Simulation summary

Q: What does G₀W₀@r²SCAN give for ZnLi$_2$GeO$_4$ in Pc, no. 7?
A: The smallest direct quasiparticle gap from G0W0 on top of r2SCAN is 6.19 eV and the lowest direct bandgap relative to the fundamental bandgap (one-shot GW from r2SCAN) is 0.00 eV.

Q: What does HSE06@PBE give for sphalerite (ZnS) (at a pressure of 7.5 GPa)?
A: The calculated smallest direct gap is 3.814 eV.
As measured, ZnS (β, F-43m) at ambient pressure has a band gap of 3.66 eV.